When CsNBr (P-3m1) is calculated with r²SCAN+SOC, the spin splitting ΔE_VB is 0.00 meV, the valence-band spin-splitting constant is 0.00 eV Å, the magnitude of the conduction-band spin splitting is 0.00 meV and the spin-splitting coefficient α for conduction electrons is 0.00 eV Å. We ran r²SCAN+SOC on ZnAgKCl4 (P2_1/m) and found that its spin splitting ΔE_VB is 0.00 meV, its valence-band spin-splitting constant is 0.00 eV Å, its magnitude of the conduction-band spin splitting is 0.00 meV and its spin-splitting coefficient α for conduction electrons is 0.00 eV Å. We ran r²SCAN+SOC on CePtBr6 (C2/m) and found that its spin splitting ΔE_VB is 0.00 meV, its valence-band spin-splitting constant is 0.00 eV Å, its magnitude of the conduction-band spin splitting is 0.00 meV and its spin-splitting coefficient α for conduction electrons is 0.00 eV Å. We ran r²SCAN+SOC on Mg2K2Ge2O7 (P-31m) and found that its spin splitting ΔE_VB is 0.00 meV, its valence-band spin-splitting constant is 0.00 eV Å, its magnitude of the conduction-band spin splitting is 0.00 meV and its spin-splitting coefficient α for conduction electrons is 0.00 eV Å. We ran r²SCAN+SOC on NaAlBr4 (Pnma) and found that its spin splitting ΔE_VB is 0.00 meV, its valence-band spin-splitting constant is 0.00 eV Å, its magnitude of the conduction-band spin splitting is 0.00 meV and its spin-splitting coefficient α for conduction electrons is 0.00 eV Å. When C4H6BF4LiO2 (P2_12_12_1) is calculated with r²SCAN+SOC, the spin splitting ΔE_VB is 1 meV and the magnitude of the conduction-band spin splitting is 1 meV. When Cs3TlBr4 (P2/c) is calculated with r²SCAN+SOC, the spin splitting ΔE_VB is 0.00 meV, the valence-band spin-splitting constant is 0.00 eV Å, the magnitude of the conduction-band spin splitting is 0.00 meV and the spin-splitting coefficient α for conduction electrons is 0.00 eV Å. When LaPb2TlS4 (P2/m) is calculated with r²SCAN+SOC, the spin splitting ΔE_VB is 0.00 meV, the valence-band spin-splitting constant is 0.00 eV Å, the magnitude of the conduction-band spin splitting is 0.00 meV and the spin-splitting coefficient α for conduction electrons is 0.00 eV Å. We ran r²SCAN+SOC on AlBa2SbSe5 (Cmc2_1) and found that its spin splitting ΔE_VB is 15 meV and its magnitude of the conduction-band spin splitting is 16 meV. We ran r²SCAN+SOC on C12H14O5S (P-1) and found that its spin splitting ΔE_VB is 0.00 meV, its valence-band spin-splitting constant is 0.00 eV Å, its magnitude of the conduction-band spin splitting is 0.00 meV and its spin-splitting coefficient α for conduction electrons is 0.00 eV Å. We ran r²SCAN+SOC on MgBiCsBr6 (P312) and found that its spin splitting ΔE_VB is 120 meV and its magnitude of the conduction-band spin splitting is 270 meV. When KAs4O6At (P6/mmm) is calculated with r²SCAN+SOC, the spin splitting ΔE_VB is 0.00 meV, the valence-band spin-splitting constant is 0.00 eV Å, the magnitude of the conduction-band spin splitting is 0.00 meV and the spin-splitting coefficient α for conduction electrons is 0.00 eV Å. We ran r²SCAN+SOC on MoW2Te2Se4 (P3m1) and found that its spin splitting ΔE_VB is 420 meV and its magnitude of the conduction-band spin splitting is 19 meV. When C10H14O5 (P-1) is calculated with r²SCAN+SOC, the spin splitting ΔE_VB is 0.00 meV, the valence-band spin-splitting constant is 0.00 eV Å, the magnitude of the conduction-band spin splitting is 0.00 meV and the spin-splitting coefficient α for conduction electrons is 0.00 eV Å. When TlCsI2 (P4/mmm) is calculated with r²SCAN+SOC, the spin splitting ΔE_VB is 0.00 meV, the valence-band spin-splitting constant is 0.00 eV Å, the magnitude of the conduction-band spin splitting is 0.00 meV and the spin-splitting coefficient α for conduction electrons is 0.00 eV Å. We ran r²SCAN+SOC on C13H17BrCl2N2OPtS (P-1) and found that its spin splitting ΔE_VB is 0.00 meV, its valence-band spin-splitting constant is 0.00 eV Å, its magnitude of the conduction-band spin splitting is 0.00 meV and its spin-splitting coefficient α for conduction electrons is 0.00 eV Å. When lithium tetrachloroaurate (C2/c) is calculated with r²SCAN+SOC, the spin splitting ΔE_VB is 0.00 meV, the valence-band spin-splitting constant is 0.00 eV Å, the magnitude of the conduction-band spin splitting is 0.00 meV and the spin-splitting coefficient α for conduction electrons is 0.00 eV Å. We ran r²SCAN+SOC on AuK2Cs3As2 (R-3m) and found that its spin splitting ΔE_VB is 0.00 meV, its valence-band spin-splitting constant is 0.00 eV Å, its magnitude of the conduction-band spin splitting is 0.00 meV and its spin-splitting coefficient α for conduction electrons is 0.00 eV Å. When GaNaRb2As2 (Ibam) is calculated with r²SCAN+SOC, the spin splitting ΔE_VB is 0.00 meV, the valence-band spin-splitting constant is 0.00 eV Å, the magnitude of the conduction-band spin splitting is 0.00 meV and the spin-splitting coefficient α for conduction electrons is 0.00 eV Å. We ran r²SCAN+SOC on C28H24HgN2O2S2 (P-1) and found that its spin splitting ΔE_VB is 0.00 meV, its valence-band spin-splitting constant is 0.00 eV Å, its magnitude of the conduction-band spin splitting is 0.00 meV and its spin-splitting coefficient α for conduction electrons is 0.00 eV Å. We ran r²SCAN+SOC on GaScSr2Te5 (Cmc2_1) and found that its spin splitting ΔE_VB is 0.00 meV, its valence-band spin-splitting constant is 0.10 eV Å, its magnitude of the conduction-band spin splitting is 14 meV and its spin-splitting coefficient α for conduction electrons is 0.69 eV Å. We ran r²SCAN+SOC on AgLi3At4 (I-42m) and found that its spin splitting ΔE_VB is 0.00 meV, its magnitude of the conduction-band spin splitting is 0.00 meV and its spin-splitting coefficient α for conduction electrons is 0.09 eV Å. We ran r²SCAN+SOC on C8H18O4S4 (C2/c) and found that its spin splitting ΔE_VB is 0.00 meV, its valence-band spin-splitting constant is 0.00 eV Å, its magnitude of the conduction-band spin splitting is 0.00 meV and its spin-splitting coefficient α for conduction electrons is 0.00 eV Å. We ran r²SCAN+SOC on C2H4N5NaO6 (C2/c) and found that its spin splitting ΔE_VB is 0.00 meV, its valence-band spin-splitting constant is 0.00 eV Å, its magnitude of the conduction-band spin splitting is 0.00 meV and its spin-splitting coefficient α for conduction electrons is 0.00 eV Å.